With DFT (r2SCAN), we obtain for sodium erbium chloride (Na3ErCl6) (P-3c1) a volume of the unit cell (Z = 6) of 1528 Å³.
Calculations on InBN2 (P3m1) with PET-OMat-S (machine-learned potential) yield a unit cell volume of 85.94 Å³ and a number of formula units Z of 2.
Calculations on Mg2LaYSc2Pt4 (C222) with vdW-DF2 yield a conventional cell volume of 460.2 Å³ and a number of formula units Z of 2.
Calculations on IrAu3 (Pm-3m) with PET-OMat-S (machine-learned potential) yield a cell volume V of 67.76 Å³ and a number of atoms in the cell of 4.
Calculations on indium aluminum phosphide (InAlP2) (P-4m2) with GFN1-xTB (tight binding) yield a unit cell volume of 95.01 Å³ and a number of atoms in the cell of 4.
With DFT-PBEsol, we obtain for Co3PdPt3 (R3) a cell volume (hexagonal axes) of 277.4 Å³ and a number of formula units Z of 3.
With rVV10, we obtain for bismuth chromium bromide (BiCrBr6) (C2) a volume of the conventional unit cell of 503.7 Å³ and a number of atoms in the cell of 16.
Calculations on cadmium manganese telluride (CdMnTe2) (Cm) with DFT-PBE yield a volume of the unit cell of 271.3 Å³ and a number of atoms in the cell of 8.
With DFT (r2SCAN), we obtain for intermetallic LaMgPd2Al (P4/nmm) a unit cell volume (10 atoms) of 207.6 Å³.
With HSE12s+SOC, we obtain for intermetallic LaAu5Zn (I-4m2) a unit cell volume of 274.1 Å³ and a number of atoms in the cell of 14.
Calculations on potassium bismuth zirconium oxide (KBiZr2O6) (Fm-3m) with DFT-PBE yield a unit cell volume of 577.4 Å³ and a number of atoms in the cell of 40.
With r2SCAN+D3(BJ)-ATM, we obtain for NbSiC2 (P3m1) a unit-cell volume of 97.70 Å³ and a number of formula units Z of 2.
Calculations on tin zirconium oxide (SnZrO3) (R-3) with r2SCAN+rVV10 yield a unit cell volume (hexagonal axes, 30 atoms) of 516.9 Å³ and a volume per atom of 17.23 Å³.
With r2SCAN+rVV10, we obtain for LaYZnGaGeAsO2 (R3m) a cell volume V (hexagonal axes) of 444.0 Å³ and a number of formula units Z of 3.
Calculations on monoclinic Li2ZrO3 with DFT-PBE yield a unit cell volume of 248.7 Å³ and a number of atoms in the cell of 24.
Calculations on ThTeF2 (Pmmn) with DFT-PBEsol yield a conventional cell volume (Z = 2) of 151.5 Å³ and a volume per atom of 18.94 Å³.